With r²SCAN with HSE06 band edges, we obtain for Cl on O's site in SrBiO3 in P21/c (site 4e at 0.34 0.04 0.24) (remark: further charges may be stable) a transition level above valence band (+1/-1) of 0.89 eV and a transition level below conduction band (+1/-1) of 0.30 eV. Calculations on a H-site vacancy in CdCsH5Rb2 in I4/mcm, No. 140 (site 4c at 0 0 0) with r²SCAN with HSE06 band edges (remark: further charges may be stable) yield a transition level above valence band (+1/0) of 2.56 eV and a transition level below conduction band (+1/0) of 1.22 eV. Calculations on substitutional Si on the B site in B2Ba2CaO6 in C2/m, No. 12 with r²SCAN with HSE06 band edges yield a transition level above valence band (+1/0) of 3.59 eV, a transition level below conduction band (+1/0) of 2.31 eV, a transition level above valence band (0/-1) of 3.80 eV and a transition level below conduction band (0/-1) of 2.10 eV. With HSE06, we obtain for substitutional Sm on the Cd site in CdMg2S3 in Fdd2, No. 43 (remark: further charges may be stable; 4f levels left out) a transition level above valence band (+1/0) of 3.50 eV and a transition level below conduction band (+1/0) of 0.07 eV. With HSE06, we obtain for Ge on As's site in InAsS3 in Pnma (remark: further charges may be stable) a transition level above valence band (+1/-1) of 0.77 eV and a transition level below conduction band (+1/-1) of 0.89 eV. With r²SCAN+rVV10 with HSE06 band edges, we obtain for Al on the Sn site in Al4Se7Sn in Pc, No. 7 a transition level above valence band (+1/0) of 1.76 eV, a transition level below conduction band (+1/0) of 1.45 eV, a transition level above valence band (0/-1) of 2.14 eV and a transition level below conduction band (0/-1) of 1.07 eV. With r²SCAN+rVV10 with HSE06 band edges, we obtain for Mg on Dy's site in Na3DyCl6 in P21/c (remark: 4f levels left out) a transition level above valence band (0/-1) of 1.96 eV and a transition level below conduction band (0/-1) of 4.80 eV. With HSE06, we obtain for substitutional Ca on the Si site in amorphous SiO2 (mean over sites) (remark: this method failed its lab check; a learned potential made the glass; HSE06 spreads holes too much in silica) a transition level above valence band (0/-1) of 3.24 eV, a transition level below conduction band (0/-1) of 4.25 eV, a transition level above valence band (-1/-2) of 3.65 eV, a transition level below conduction band (-1/-2) of 3.85 eV, a transition level above valence band (0/-2) of 3.45 eV and a transition level below conduction band (0/-2) of 4.05 eV. With HSE06, we obtain for a complex of substitutional S on the O site and substitutional Mg on the Hf site in baddeleyite-type hafnium oxide (remark: Mg_Hf–S_O(+6) may not be converged; Mg_Hf–S_O(+4) may not be converged) a transition level above valence band (+6/+4) of 0.69 eV and a transition level below conduction band (+6/+4) of 5.00 eV. Calculations on substitutional F on the O site in amorphous TeO2 (mean over sites) with HSE06 (remark: this method failed its lab check; a learned potential made the glass) yield a transition level above valence band (+1/0) of 2.96 eV and a transition level below conduction band (+1/0) of 0.97 eV. Calculations on a Be-site vacancy in BeCN2 in I-4m2, No. 119 with r²SCAN with HSE06 band edges (remark: further charges may be stable) yield a transition level above valence band (-1/-2) of 2.22 eV and a transition level below conduction band (-1/-2) of 2.79 eV. With DD-RSH-CAM, we obtain for interstitial H in Sr2GeO4 in Fddd a transition level above valence band (+1/-1) of 5.69 eV and a transition level below conduction band (+1/-1) of 1.62 eV. With DD-RSH-CAM, we obtain for K on Ba's site in BaZnF4 in Cmc21 (remark: further charges may be stable) a transition level above valence band (0/-1) of 2.38 eV and a transition level below conduction band (0/-1) of 8.80 eV. Calculations on substitutional Sr on the Ag site in AgNbRb2S4 in Fddd, No. 70 with r²SCAN+rVV10 with HSE06 band edges (remark: further charges may be stable) yield a transition level above valence band (+1/0) of 2.26 eV and a transition level below conduction band (+1/0) of 0.87 eV. With r²SCAN with HSE06 band edges, we obtain for Sr on Ag's site in AgCuIn2S4 in I-42m a transition level above valence band (+1/0) of 1.07 eV and a transition level below conduction band (+1/0) of 0.01 eV. Calculations on a Mg-site vacancy in ordered Mg0.25Zn0.75S in P-43m, No. 215 with HSE06 (remark: further charges may be stable) yield a transition level above valence band (+4/+2) of 0.08 eV, a transition level below conduction band (+4/+2) of 3.49 eV, a transition level above valence band (+2/0) of 0.90 eV, a transition level below conduction band (+2/0) of 2.67 eV, a transition level above valence band (0/-2) of 1.32 eV and a transition level below conduction band (0/-2) of 2.25 eV. Calculations on substitutional Mg on the La site in stillwellite-type BLaO5Si in P3_1, No. 144 with DD-RSH-CAM (remark: further charges may be stable) yield a transition level above valence band (0/-1) of 2.13 eV and a transition level below conduction band (0/-1) of 7.04 eV. Calculations on a complex of substitutional Y on the Hf site and substitutional P on the Si site in HfSiO4 (hafnium silicate) in I4_1/amd, No. 141 with r2SCAN yield a transition level above valence band (0/-2) of 5.11 eV. With DD-RSH-CAM, we obtain for S vacancy in Bi2In4S9 in P-3c1 (site 12g at 0.03 0.38 0.92) a transition level above valence band (+2/0) of 1.46 eV, a transition level below conduction band (+2/0) of 0.58 eV, a transition level above valence band (0/-2) of 1.66 eV and a transition level below conduction band (0/-2) of 0.38 eV. With HSE06, we obtain for F vacancy in BaSr2F6 in I4/mmm (site 4d at 0 0.5 0.25) (remark: further charges may be stable) a transition level above valence band (+1/0) of 7.21 eV, a transition level below conduction band (+1/0) of 1.46 eV, a transition level above valence band (0/-1) of 8.42 eV and a transition level below conduction band (0/-1) of 0.24 eV. With PBE0, we obtain for a complex of substitutional W on the Hf site and substitutional Sc on the Hf site in ordered Hf0.5Zr0.5O2 in Pc, No. 7 (an ordered alloy) (remark: some electrons of Sc_Hf–W_Hf(-4) may be the host's own; some electrons of Sc_Hf–W_Hf(-5) may be the host's own) a transition level above valence band (-4/-5) of 5.90 eV. Calculations on a native vanadium interstitial in sulvanite-type copper vanadium telluride in P-43m, No. 215 with r²SCAN+rVV10 with HSE06 band edges (remark: further charges may be stable) yield a transition level above valence band (+2/+1) of 0.18 eV, a transition level below conduction band (+2/+1) of 0.92 eV, a transition level above valence band (+1/0) of 0.60 eV, a transition level below conduction band (+1/0) of 0.50 eV, a transition level above valence band (0/-1) of 0.82 eV and a transition level below conduction band (0/-1) of 0.28 eV. With r²SCAN+rVV10 with HSE06 band edges, we obtain for substitutional As on the Se site in BiSe2 (bismuth diselenide) in C2/m, No. 12 (site 4i at 0.39 0 0.93) a transition level above valence band (+3/-1) of 0.39 eV and a transition level below conduction band (+3/-1) of 0.64 eV. Calculations on a native O interstitial in Al10B12Ba8O41 in P-1, No. 2 with r²SCAN with HSE06 band edges yield a transition level above valence band (+1/0) of 0.94 eV, a transition level below conduction band (+1/0) of 5.31 eV, a transition level above valence band (0/-1) of 2.57 eV, a transition level below conduction band (0/-1) of 3.68 eV, a transition level above valence band (-1/-2) of 3.27 eV and a transition level below conduction band (-1/-2) of 2.98 eV.